Simulation summary

Task: estimate the r2SCAN+rVV10 result for Cl2H8N4Zn (C2/m).
Answer: E_hull 150 meV/atom, cohesive energy E_c 3.30 eV/atom and density ρ 2.42 g/cm³

Q: What does r²SCAN give for F5GaSr (C2/c)?
A: The E_hull is 34 meV/atom, the cohesive energy E_c is 4.77 eV/atom and the density ρ is 3.86 g/cm³.

Q: What does r2SCAN+rVV10 give for AcCs3Pu2Se6 (C2/m)?
A: The E_hull is 9 meV/atom, the cohesive energy E_c is 4.40 eV/atom, the density ρ is 6.24 g/cm³ and the heat of formation with spin-orbit effects included is -1.899 eV/atom.

Task: estimate the r²SCAN result for KO4STl (P21/m).
Answer: E_hull 21 meV/atom, cohesive energy E_c 4.16 eV/atom, density ρ 4.48 g/cm³ and heat of formation with spin-orbit effects included -1.664 eV/atom